{"compound": "Mg3Cu4Ga", "space_group": "I4/mmm", "method": "hybrid DFT (HSE06)", "theoretical electronic band gap [eV]": 0.00}
{"compound": "rhombohedral Rb2Zr(IO3)6", "space_group": "R-3, no. 148", "method": "DFT (r2SCAN)", "electron eff. mass (ab plane) [mₑ]": 2.7, "me*[001] [mₑ]": 2.5}
{"compound": "a-Mg0.8Y0.2O1.1 on top of GaN", "method": "DFT (r2SCAN)", "remark": "a learned potential made the glass", "insulator density [g/cm³]": 3.491, "insulator ε∞": 3.137}
{"compound": "Wadsley–Roth Nb9O21(PO4)", "space_group": "I-4, no. 82", "system": "point defect V(O), site 8g at 0.18 0.78 0.02", "method": "DD-RSH-CAM", "remark": "further charges may be stable; By its imaginary polar vibration the perfect crystal would distort at 0 K, and these numbers are for the undistorted form", "charge-state transition level (+1/+2) referenced to the VBM [eV]": 4.79, "charge-state transition level (+1/+2) under the CBM [eV]": 0.00, "charge-state transition level (0/+1) referenced to the VBM [eV]": 4.79, "charge-state transition level (0/+1) under the CBM [eV]": 0.00}
{"compound": "cubic BaTiO3", "space_group": "Pm-3m", "method": "PBE+D3", "C33 [GPa]": 302, "C44 [GPa]": 124, "C66 [GPa]": 124, "measured": "C44 119 GPa (cubic)"}
{"compound": "amorphous Ta2O5", "system": "interstitial Cu, mean over sites", "method": "hybrid DFT (HSE06)", "remark": "this method missed its lab check; a learned potential made the glass; only 1 of 6 sites gave a value", "vertical transition level (0 → +1) relative to the valence band maximum [eV]": 3.21, "Ec − E_vert(0→+1) [eV]": 1.67}
{"compound": "tetragonal HfZr2AuN", "space_group": "P4/mmm, no. 123", "method": "DFT (r2SCAN)", "theoretical electronic band gap [eV]": 0.00}
{"compound": "orthorhombic RbBeRhSe3", "space_group": "Cmcm, no. 63", "method": "DFT (r2SCAN)", "Vzz(Rb) [×10²¹ V/m²]": 4.12, "Rb quadrupolar asymmetry parameter ηQ": 0.75, "magnitude of the Rb quadrupole coupling constant [MHz]": 13.3, "highest-frequency Rb NQR line [MHz]": 7.25, "Vzz(Be) [×10²¹ V/m²]": -0.23, "Be quadrupolar asymmetry parameter ηQ": 0.84}